DFT results

matlockite-type SrClF (P4/nmm) by r²SCAN+D4 → unit-cell volume (6 atoms) 117.7 Å³
half-Heusler LiCdAs (F-43m) by r²SCANh → unit-cell volume 246.2 Å³, number of formula units Z 4, volume per atom 20.52 Å³
Ba2SnBi2 (Cmc2_1) by PBEsol → unit-cell volume (Z = 4) 769.9 Å³
ZnInCd3 (Cm) by r2SCAN → cell volume V (Z = 2) 228.4 Å³, volume per atom 22.84 Å³
In5Ga2As2Sb5 (R3m) by PBEsol → cell volume (hexagonal axes, 42 atoms) 1305 Å³, volume per atom 31.07 Å³
Mg2CuInS4 (I-42m) by optB88-vdW → volume of the conventional unit cell (16 atoms) 363.5 Å³
Ti7WO16 (P1) by SevenNet-0 (machine-learned potential) → conventional cell volume 241.8 Å³, number of atoms in the cell 24
CaHI (P6_3/mmc) by SCAN → unit cell volume 133.9 Å³, number of formula units Z 2
infinite-layer SrCuO2 by r²SCAN+U → unit-cell volume 52.84 Å³, number of formula units Z 1
ThCoSi (I41md) by r2SCAN → cell volume V 231.5 Å³, number of atoms in the cell 12
CdHg3Se3Te (Cm) by Stillinger-Weber (force field) → unit cell volume 471.2 Å³, number of atoms in the cell 16
PdCd2Ga (Fmmm) by r2SCAN → unit cell volume (32 atoms) 576.6 Å³
CdZn2HgTe4 (I-4) by PET-MAD-S 1.6 (machine-learned potential) → conventional cell volume 507.3 Å³, number of atoms in the cell 16
Al2Ga2P3As (Amm2) by PBEsol → unit-cell volume 334.2 Å³, number of atoms in the cell 16
NbReO6 (R3) by r²SCAN+rVV10 → cell volume (hexagonal axes) 312.2 Å³, number of formula units Z 3, volume per atom 13.01 Å³
Cr2N (P-31m) by PBE+D3 → cell volume V 85.14 Å³, number of formula units Z 3, volume per atom 9.460 Å³
CdHgSe2 (R3m) by Stillinger-Weber (force field) → volume of the unit cell (hexagonal axes) 335.0 Å³, number of formula units Z 3, volume per atom 27.91 Å³
BaPm2F8 (C2/m) by r2SCAN → cell volume 330.0 Å³, number of formula units Z 2
ThAs (Fm-3m) by LDA → unit-cell volume 206.6 Å³, number of formula units Z 4, volume per atom 25.83 Å³
LaBiS3 (P2_1/m) by r²SCAN+rVV10 → unit cell volume 259.7 Å³, number of atoms in the cell 10, volume per atom 25.97 Å³
YCu4Al2 (I4/mmm) by r2SCAN → cell volume V 206.2 Å³, number of atoms in the cell 14
TlCuZrTe3 (P2_1/m) by r2SCAN → volume of the conventional unit cell (12 atoms) 358.9 Å³
Ba2GeSiP4 (Cmc2_1) by r2SCAN → unit cell volume 856.6 Å³, number of formula units Z 4, volume per atom 26.77 Å³
BN (P-6m2) by LDA → conventional cell volume (Z = 2) 34.86 Å³, volume per atom 8.716 Å³